Computed values

r²SCAN+U run on CuCrW2O8 (C2/c) finished: distance between the nearest tungsten and oxygen atoms = 1.81 Å, distance between the nearest chromium and oxygen atoms = 1.97 Å, distance between the nearest copper and oxygen atoms = 2.08 Å
r²SCAN run on Ta2Nb5Ni6 (R-3m) finished: nearest-neighbour spacing d(Ni–Ni) = 2.41 Å, distance between the nearest niobium and nickel atoms = 2.55 Å, nearest-neighbour spacing d(Nb–Nb) = 2.58 Å, distance between the nearest tantalum and nickel atoms = 2.70 Å
r²SCAN+rVV10 run on Ca4BiS2 (Cmcm) finished: distance between the nearest calcium and sulfur atoms = 2.75 Å, distance between the nearest calcium and bismuth atoms = 3.16 Å
r²SCAN+U+rVV10 run on Rb2TlVI6 (R-3) finished: distance between the nearest vanadium and iodine atoms = 2.79 Å, distance between the nearest thallium and iodine atoms = 3.36 Å, distance between the nearest rubidium and iodine atoms = 3.65 Å
r²SCAN+U run on Ra2MnMoO6 (Fm-3m) finished: distance between the nearest molybdenum and oxygen atoms = 1.93 Å, distance between the nearest manganese and oxygen atoms = 2.22 Å, distance between the nearest radium and oxygen atoms = 2.94 Å
r²SCAN run on Ti2Pt2InSb (I-42d) finished: distance between the nearest platinum and antimony atoms = 2.66 Å, distance between the nearest titanium and platinum atoms = 2.67 Å, distance between the nearest platinum and indium atoms = 2.70 Å
r²SCAN run on HfTiMo (Amm2) finished: distance between the nearest titanium and molybdenum atoms = 2.57 Å, nearest-neighbour spacing d(Mo–Mo) = 2.60 Å, distance between the nearest hafnium and titanium atoms = 3.06 Å
r²SCAN run on LiPrPtSn (F-43m) finished: distance between the nearest lithium and praseodymium atoms = 2.98 Å, distance between the nearest lithium and tin atoms = 2.98 Å, distance between the nearest praseodymium and platinum atoms = 2.98 Å